First-principles data

Calculations on Sc2CoAgGa4 (Amm2) with r2SCAN meta-GGA yield a stiffness coefficient c44 of 41.3 GPa, a stiffness coefficient c55 of 68.5 GPa and a stiffness coefficient c66 of 91.4 GPa. Calculations on Rb2BaMo2O8 (R-3m) with r2SCAN meta-GGA yield a stiffness coefficient c11 of 53.0 GPa, a stiffness coefficient c12 of 27.0 GPa, a stiffness coefficient c13 of 26.2 GPa, a stiffness coefficient c33 of 80.2 GPa, a stiffness coefficient c44 of 15.3 GPa and a stiffness coefficient c14 of -0.2 GPa. With r2SCAN meta-GGA, we obtain for CuCo3S8 (R-3) a stiffness coefficient c11 of 183 GPa, a stiffness coefficient c12 of 77.8 GPa, a stiffness coefficient c13 of 62.2 GPa, a stiffness coefficient c33 of 209 GPa, a stiffness coefficient c44 of 51.6 GPa and a stiffness coefficient c14 of -16.6 GPa. With r2SCAN meta-GGA, we obtain for La2AuSi (Amm2) a stiffness coefficient c11 of 93.9 GPa, a stiffness coefficient c12 of 55.4 GPa, a stiffness coefficient c13 of 38.9 GPa, a stiffness coefficient c22 of 106 GPa, a stiffness coefficient c23 of 50.5 GPa and a stiffness coefficient c33 of 94.8 GPa. Calculations on C18H33N3O5 (P1) with r2SCAN+rVV10 yield a stiffness coefficient c44 of 4.4 GPa, a stiffness coefficient c55 of 2.9 GPa, a stiffness coefficient c66 of 4.7 GPa, a stiffness coefficient c14 of 2.4 GPa, a stiffness coefficient c15 of 2.4 GPa and a stiffness coefficient c16 of 1.7 GPa. Calculations on SrZnCo2F8 (P2/m) with r2SCAN+U yield a stiffness coefficient c46 of 13.4 GPa. Calculations on Ta3FeRu2 (Cmmm) with r2SCAN meta-GGA yield a stiffness coefficient c44 of 90.1 GPa, a stiffness coefficient c55 of 94.1 GPa and a stiffness coefficient c66 of 74.0 GPa. With r2SCAN meta-GGA, we obtain for Y2PdPtAl4 (Amm2) a stiffness coefficient c11 of 156 GPa, a stiffness coefficient c12 of 98.0 GPa, a stiffness coefficient c13 of 42.5 GPa, a stiffness coefficient c22 of 197 GPa, a stiffness coefficient c23 of 72.5 GPa and a stiffness coefficient c33 of 146 GPa. Calculations on Li5SbO5 (C2/m) with r2SCAN meta-GGA yield a stiffness coefficient c46 of 10.9 GPa. Calculations on Ba2CoRuO6 (C2/m) with r2SCAN+U yield a stiffness coefficient c44 of 33.8 GPa, a stiffness coefficient c55 of 41.9 GPa, a stiffness coefficient c66 of 65.7 GPa, a stiffness coefficient c15 of 1.7 GPa, a stiffness coefficient c25 of 6.0 GPa and a stiffness coefficient c35 of 6.9 GPa. With r2SCAN meta-GGA, we obtain for La4IrPt3 (Pmm2) a stiffness coefficient c11 of 125 GPa, a stiffness coefficient c12 of 82.4 GPa, a stiffness coefficient c13 of 63.7 GPa, a stiffness coefficient c22 of 116 GPa, a stiffness coefficient c23 of 86.9 GPa and a stiffness coefficient c33 of 120 GPa. With r2SCAN meta-GGA, we obtain for Pd8Ga2Se (C2/m) a stiffness coefficient c44 of 45.0 GPa, a stiffness coefficient c55 of 27.9 GPa, a stiffness coefficient c66 of 37.5 GPa, a stiffness coefficient c15 of -13.8 GPa, a stiffness coefficient c25 of 7.5 GPa and a stiffness coefficient c35 of 5.7 GPa. With r2SCAN meta-GGA, we obtain for Ti3Nb3Ge2 (R32) a stiffness coefficient c11 of 228 GPa, a stiffness coefficient c12 of 109 GPa, a stiffness coefficient c13 of 129 GPa, a stiffness coefficient c33 of 207 GPa, a stiffness coefficient c44 of 72.8 GPa and a stiffness coefficient c14 of 13.3 GPa. Calculations on Be2Ge2AsP3 (C2) with r2SCAN meta-GGA yield a stiffness coefficient c44 of 81.8 GPa, a stiffness coefficient c55 of 62.4 GPa, a stiffness coefficient c66 of 81.3 GPa, a stiffness coefficient c15 of -13.8 GPa, a stiffness coefficient c25 of 0.0 GPa and a stiffness coefficient c35 of 14.7 GPa. Calculations on Hf2Ni7 (C2/m) with r2SCAN meta-GGA yield a stiffness coefficient c44 of 87.0 GPa, a stiffness coefficient c55 of 65.8 GPa, a stiffness coefficient c66 of 87.1 GPa, a stiffness coefficient c15 of -18.8 GPa, a stiffness coefficient c25 of 29.5 GPa and a stiffness coefficient c35 of -4.4 GPa. Calculations on BaCuIrO6 (C2) with r2SCAN meta-GGA yield a stiffness coefficient c11 of 142 GPa, a stiffness coefficient c12 of 70.1 GPa, a stiffness coefficient c13 of 55.9 GPa, a stiffness coefficient c22 of 155 GPa, a stiffness coefficient c23 of 50.3 GPa and a stiffness coefficient c33 of 98.0 GPa. Calculations on Mg2CdZn2Se5 (Imm2) with r2SCAN+rVV10 and r2SCAN yield a stiffness coefficient c11 of 90.7 GPa, a stiffness coefficient c12 of 31.0 GPa, a stiffness coefficient c13 of 49.3 GPa, a stiffness coefficient c22 of 91.0 GPa, a stiffness coefficient c23 of 50.1 GPa and a stiffness coefficient c33 of 76.0 GPa. With r2SCAN meta-GGA, we obtain for Ba4Pt3O9 (P1) a stiffness coefficient c11 of 205 GPa, a stiffness coefficient c12 of 67.3 GPa, a stiffness coefficient c13 of 73.7 GPa, a stiffness coefficient c22 of 154 GPa, a stiffness coefficient c23 of 64.8 GPa and a stiffness coefficient c33 of 148 GPa. Calculations on CaTeO3 (P2_1/c) with r2SCAN meta-GGA yield a stiffness coefficient c44 of 24.7 GPa, a stiffness coefficient c55 of 18.9 GPa, a stiffness coefficient c66 of 16.0 GPa, a stiffness coefficient c15 of -4.0 GPa, a stiffness coefficient c25 of 6.4 GPa and a stiffness coefficient c35 of -9.9 GPa. Calculations on YW3B4 (Pmm2) with r2SCAN meta-GGA yield a stiffness coefficient c44 of 171 GPa, a stiffness coefficient c55 of 165 GPa and a stiffness coefficient c66 of 214 GPa. Calculations on Y3RhPtIn3Ge (P-6) with r2SCAN meta-GGA yield a stiffness coefficient c11 of 161 GPa, a stiffness coefficient c12 of 62.1 GPa, a stiffness coefficient c13 of 79.0 GPa, a stiffness coefficient c33 of 132 GPa and a stiffness coefficient c44 of 65.2 GPa. With r2SCAN meta-GGA, we obtain for Na3(HSO4)(SO4) (P2_1/c) a stiffness coefficient c46 of 0.6 GPa. Calculations on C18H8B2N4O4 (P-1) with r2SCAN+rVV10 yield a stiffness coefficient c11 of 19.3 GPa, a stiffness coefficient c12 of 9.2 GPa, a stiffness coefficient c13 of 9.2 GPa, a stiffness coefficient c22 of 23.3 GPa, a stiffness coefficient c23 of 11.7 GPa and a stiffness coefficient c33 of 21.9 GPa. Calculations on Cs3FeO3 (P21/c) with r2SCAN+U yield a stiffness coefficient c46 of 4.3 GPa.